Simulation summary

Crystal, Symmetry, Theory, Result
Co2AlGa2, P-3m1, LDA, unit-cell volume (5 atoms) 64.15 Å³; volume per atom 12.83 Å³
Sc3AsSe3, Pm-3m, r2SCAN, unit-cell volume 158.5 Å³; number of formula units Z 1
orthorhombic PbC3O8, Cmmm, PBE, unit-cell volume (Z = 2) 249.1 Å³
orthorhombic Ga3B2As5, Imm2, r2SCAN, unit-cell volume (Z = 2) 375.2 Å³
rhombohedral NaLi3Au4Br8, R-3m, r2SCAN, unit-cell volume (hexagonal axes) 1329 Å³; number of atoms in the cell 48; volume per atom 27.68 Å³
orthorhombic LiSrSb, Pnma, r²SCAN+rVV10, unit-cell volume (12 atoms) 325.7 Å³; volume per atom 27.14 Å³
KGaBr3, C2/m, PET-OMat-S (machine-learned potential), unit-cell volume 766.4 Å³; number of formula units Z 4
C40 CrSi2, -, PW91, unit-cell volume 108.2 Å³; number of atoms in the cell 9
Zr2Pb2CGe3, Pmm2, PBEsol, unit-cell volume 204.1 Å³; number of formula units Z 1
hexagonal WMoSe4, P-6m2, LDA, unit-cell volume 116.5 Å³; number of formula units Z 1
Sr2Ge2Si, Pmmn, r2SCAN, unit-cell volume (Z = 4) 558.8 Å³
rhombohedral LiTi2C, R3m, r²SCAN+SOC, unit-cell volume (hexagonal axes) 183.9 Å³; number of formula units Z 3
Sr5TaSb3O15, P3m1, MACE-MPA-0 (machine-learned potential), unit-cell volume (24 atoms) 333.5 Å³
monoclinic Si5GeN8, Pm, PBEsol, unit-cell volume 150.8 Å³; number of formula units Z 1; volume per atom 10.77 Å³
orthorhombic CsSmGeSe4, P212121, revTPSS, unit-cell volume 898.2 Å³; number of formula units Z 4; volume per atom 32.08 Å³
hexagonal ScGa2, P6/mmm, MACE-MPA-0 (machine-learned potential), unit-cell volume 53.60 Å³; number of atoms in the cell 3
ScInAlN3, P3m1, optB88-vdW, unit-cell volume 66.76 Å³; number of formula units Z 1
tetragonal Li4BaN2, I41/amd, PET-OMat-S (machine-learned potential), unit-cell volume (28 atoms) 425.6 Å³
rhombohedral InAsF6, R-3, mBEEF, unit-cell volume (hexagonal axes) 381.2 Å³; number of formula units Z 3; volume per atom 15.88 Å³
orthorhombic ZrPdB, Pmmm, r2SCAN, unit-cell volume 328.1 Å³; number of formula units Z 8
EuAg5, F-43m, MACE-MPA-0 (machine-learned potential), unit-cell volume 512.1 Å³; number of atoms in the cell 24
3R-MoSe2, -, PET-OMat-S+D3(BJ) (machine-learned potential), unit-cell volume (hexagonal axes) 177.4 Å³; number of atoms in the cell 9; volume per atom 19.71 Å³
tetragonal CsRb2SiF7, P4/mbm, r2SCAN, unit-cell volume 378.0 Å³; number of formula units Z 2
TiSiO4, Cmmm, SevenNet-l3i5 (machine-learned potential), unit-cell volume 112.0 Å³; number of formula units Z 2